Simulation summary

crystal  space group  case  theory  remark  result
Ta₃W₂Co  No. 123  -  PBEsol  -  lowest zone-center optical phonon frequency (negative if imaginary) 68.63 1/cm
Tl2MnVF6  Fm-3m  -  HSE06  -  max. abs. magnetic moment per Mn atom (within atomic spheres) 4.28 μ_B; max. abs. magnetic moment per V atom (within atomic spheres) 2.27 μ_B
Cu₂ZnSnTe₂Se₂  No. 42  -  r2SCAN+rVV10  without LO-TO splitting  highest Γ-point phonon frequency 211 1/cm
Mg₅Ir₂  No. 194  -  r2SCAN  -  real part of the relative permittivity at 633 nm -4.7; imaginary part of the relative permittivity at 633 nm 16
C₁₅H₁₀KNO₅  No. 4  -  r2SCAN+rVV10  -  DOS effective mass m*_DOS (holes) 6.7 m₀; hole effective density of states (Nv) at 300 K 4.4e+20 cm⁻³; energy separation between the two highest valence bands 0.01 eV
BaCr₃(BO₃)₄  No. 155  -  r2SCAN+U  -  site-resolved magnetic moment (Cr) 2.22 μ_B
Sr₃Pd₂Ga₃  No. 63  -  r2SCAN  -  mean Bader charge on strontium atoms 1.32 e; mean Bader charge on palladium atoms -1.22 e; mean Bader charge on gallium atoms -0.50 e
Ni₂InSbO₆  No. 146  -  r2SCAN+U and HSE06  -  static ε_r 10.4
ordered BaZn₂AlSi₀.₅Ge₀.₅  No. 38  uniaxial [001] strain of -1.5%  r2SCAN  without LO-TO splitting  highest Γ-point phonon frequency 335 1/cm
Zn₀.₃₆Sn₀.₃₁In₀.₂W₀.₁₃O₁.₆₇ glass  -  -  r2SCAN+rVV10  a learned potential made the glass  harmonic vibrational heat capacity per unit mass at 100 K 0.174 J g⁻¹ K⁻¹; harmonic vibrational heat capacity per unit mass at 150 K 0.250 J g⁻¹ K⁻¹; harmonic vibrational heat capacity per unit mass at 200 K 0.308 J g⁻¹ K⁻¹; harmonic vibrational heat capacity per unit mass at 250 K 0.351 J g⁻¹ K⁻¹; harmonic vibrational heat capacity per unit mass at 300 K 0.382 J g⁻¹ K⁻¹; harmonic vibrational heat capacity per unit mass at 400 K 0.423 J g⁻¹ K⁻¹
Mg₃Pd₂In₄  No. 12  -  r2SCAN  -  intraband plasma frequency 5.79 eV; Fermi-surface rms average of v_F 8.93 ×10⁵ m/s; ρλ 14.1 ×10⁻¹⁶ Ω m²; smallest intraband plasma frequency 4.67 eV; largest principal value of ω_p 6.63 eV; ρ_0λ along the best axis 11.6 ×10⁻¹⁶ Ω m²
ordered Hf₀.₇₅Zr₀.₂₅O₂  No. 1  Nd replacing Zr (Nd_Zr)  r2SCAN with HSE06 band edges  4f levels left out  (0/−1) thermodynamic transition level above the valence band edge 0.86 eV; (0/−1) thermodynamic transition level below the conduction band edge 4.92 eV